Calculated properties

Crystal	Space group	System	Functional	Result
Ba4InIrO8	Cmmm	(010) surface, ending in O over Ba2O	DFT (r2SCAN)	outer atoms move out from slab middle (O) -0.01 Å
WC-type zirconium monotelluride	-	(11-20) face, terminated by ZrTe over ZrTe	DFT (r2SCAN)	outer atoms move out from slab middle (Zr) -0.56 Å; outer atoms move out from slab middle (Te) 0.35 Å
tetragonal Rb2TeI6	P4/mnc	(112) surface, ending in half a plane of I over half a plane of I and I	r2SCAN+rVV10	outer atoms move out from slab middle (I) -0.14 Å
brannerite-type magnesium metavanadate	-	(010) face, terminated by MgV2O6 over MgV2O6	DFT (r2SCAN)	outer atoms move out from slab middle (Mg) -0.19 Å; outer atoms move out from slab middle (V) -0.16 Å
barium tin telluride Ba2SnTe5	Pnma	(010) face, terminated by half a layer of SnTe over Te	r2SCAN+rVV10	outer atoms move out from slab middle (Sn) 0.12 Å; outer atoms move out from slab middle (Te) -0.13 Å
intermetallic Mg4Ag3	I4/mmm	(101) face, terminated by half a layer of Ag over Ag and Mg	DFT (r2SCAN)	outer atoms move out from slab middle (Ag) -0.21 Å
tantalum sulfide TaS5	P21/m	(001) face, terminated by 2 S over S	r2SCAN+rVV10	outer atoms move out from slab middle (S) 0.01 Å
Nb2RuB2	P4/mnc	(100) surface, ending in half a plane of Ru over 2 B	DFT (r2SCAN)	outer atoms move out from slab middle (Ru) -0.18 Å
Ti8PdZn3	P4/mmm	(106) surface, ending in Ti8PdZn3 over Ti8PdZn3	DFT (r2SCAN)	outer atoms move out from slab middle (Zn) 0.00 Å; outer atoms move out from slab middle (Pd) -0.20 Å
Ti8CN4	R-3m	(10-11) surface, ending in half a plane of N over 4 Ti	DFT (r2SCAN)	outer atoms move out from slab middle (N) -0.20 Å
intermetallic EuPdGa3	Cmcm	(110) face, terminated by Ga over 2 Ga	DFT (r2SCAN)	outer atoms move out from slab middle (Ga) -0.06 Å
AlB2-type molybdenum diboride	-	(10-11) face, terminated by B over Mo	DFT (r2SCAN)	outer atoms move out from slab middle (B) -0.04 Å
TaSiAs	P4/nmm	(001) face, terminated by As over Ta	DFT (r2SCAN)	outer atoms move out from slab middle (As) 0.03 Å
orthorhombic perovskite strontium hafnate	Pnma	(100) face, terminated by 2 O over SrO	DFT (r2SCAN)	outer atoms move out from slab middle (O) -0.34 Å
rock-salt cadmium selenide	-	(111) face, terminated by half a layer of Se over Cd	DFT (r2SCAN)	outer atoms move out from slab middle (Se) -0.05 Å
lanthanum aluminum oxide La3AlO6	Cmc21	(130) face, terminated by O over La	DFT (r2SCAN)	outer atoms move out from slab middle (O) -0.34 Å
fluorite-type AuIn2	-	(100) face, terminated by half a layer of Au over 2 In	DFT (r2SCAN)	outer atoms move out from slab middle (Au) -0.63 Å
strontium fluoroberyllate (SrBeF4)	P21/c	(001) face, terminated by F over F, Sr and BeF	DFT (r2SCAN)	outer atoms move out from slab middle (F) -0.06 Å
scandium aluminum nitride ScAl3N4	Cm	(010) face, terminated by ScAl3N4 over ScAl3N4	DFT (r2SCAN)	outer atoms move out from slab middle (Sc) 0.22 Å
AlB2-type scandium diboride	-	(10-11) face, terminated by B over Sc	DFT (r2SCAN)	outer atoms move out from slab middle (B) -0.23 Å
Ba3Al2As4	Pnma	(011) surface, ending in Ba over As	r2SCAN+rVV10	outer atoms move out from slab middle (Ba) -0.20 Å
Ba3Ge2B6O16	P-1	(001) face, terminated by O over Ge, O, O and O	DFT (r2SCAN)	outer atoms move out from slab middle (O) -0.03 Å
Pb4ZrTi3O12	I4mm	(100) surface, ending in half a plane of Pb4O4 over ZrTi3O8	DFT (r2SCAN)	outer atoms move out from slab middle (O) -0.14 Å; outer atoms move out from slab middle (Pb) -0.09 Å
zinc manganese oxide ZnMn3O7	R-3	(10-14) face, terminated by half a layer of O over O, half a layer of Zn, Mn, half a layer of O and Mn	r2SCAN+U	outer atoms move out from slab middle (O) -0.03 Å